RbIn5S8 (C2/m), Sm on In's site, site 4i at 0.21 0 0.84, in the growth that favours it most | r2SCAN with HSE06 band edges (remark: further charges may be stable) | formation energy with Fermi level in mid gap 0.49 eV
Sb2S3 (antimony(III) sulfide) (C2/m, no. 12), F replacing S, 4i site, fractional coordinates 0.43, 0, 0.15, growth regime where this defect forms most readily | r2SCAN+rVV10 with HSE06 band edges (remark: further charges may be stable) | formation energy with Fermi level in mid gap 0.39 eV
Cd3(AsO4)2 (cadmium orthoarsenate) (P21/c, no. 14), Si replacing As, 4e site at (0.08, 0.64, 0.89), most favorable growth conditions for the defect | r2SCAN with HSE06 band edges (remark: further charges may be stable) | formation energy with Fermi level in mid gap 1.46 eV
Hg2GeO4 (Fddd, no. 70), vacancy on the Hg sublattice, chemical potential limit: equilibrium with host decomposition phases | r2SCAN+rVV10 with HSE06 band edges (remark: further charges may be stable) | formation energy with Fermi level in mid gap 3.97 eV
Mg4Te3S (Pmn21, no. 31), N replacing S, at the chemical potential limit most favorable to the defect | r2SCAN+rVV10 with HSE06 band edges (remark: further charges may be stable) | formation energy with Fermi level in mid gap 0.71 eV
MgHgS2 (P3m1), Fe on Mg's site, in the growth that favours it most | r2SCAN with HSE06 band edges | formation energy with Fermi level in mid gap 0.24 eV
PtS2 (R-3m), Cl on S's site, in the growth that favours it most | r2SCAN+rVV10 with HSE06 band edges | formation energy with Fermi level in mid gap 1.22 eV
PbHgP14 (Pnma, no. 62), H interstitial defect, at the chemical potential limit most favorable to the defect | r2SCAN with HSE06 band edges | formation energy with Fermi level in mid gap 1.29 eV
Sn2CdCaSe4 (P2/m, no. 10), Sb replacing Sn, 1g (0.5, 0, 0.5), in the defect's most favourable growth limit | r2SCAN+rVV10 with HSE06 band edges | formation energy with Fermi level in mid gap 0.23 eV
α-Mg3Bi2 (P-3m1), Sn on Bi's site, in the growth that favours it most | r2SCAN+rVV10 with HSE06 band edges (remark: further charges may be stable) | formation energy with Fermi level in mid gap 0.39 eV
NbO2 (niobium(IV) oxide) (P21/c, no. 14), H interstitial defect, at the chemical potential limit most favorable to the defect | r2SCAN with HSE06 band edges | formation energy with Fermi level in mid gap 1.24 eV
YBO2Se (Cmc21, no. 36), Si replacing B, at the chemical potential limit most favorable to the defect | r2SCAN with HSE06 band edges | formation energy with Fermi level in mid gap 2.52 eV
Zr2WO4(PO4)2 (zirconium tungstate phosphate) (Pbcn, no. 60), Al replacing Zr, at the chemical potential limit most favorable to the defect | r2SCAN with HSE06 band edges (remark: further charges may be stable) | formation energy with Fermi level in mid gap 1.19 eV
Ga2Ag2Te3Se (C2, no. 5), Te-on-Se antisite, at the chemical potential limit most favorable to the defect | r2SCAN+rVV10 with HSE06 band edges | formation energy with Fermi level in mid gap -0.01 eV
GaInCu2S4 (I-4, no. 82), Mg replacing In, at the chemical potential limit most favorable to the defect | r2SCAN with HSE06 band edges | formation energy with Fermi level in mid gap 0.12 eV
InMg2PN4 (Pmn21, no. 31), In-on-N antisite, Wyckoff position 4b (0.21, 0.82, 0.1), chemical potentials fixed by the host's decomposition products | r2SCAN with HSE06 band edges (remark: further charges may be stable) | formation energy with Fermi level in mid gap 5.94 eV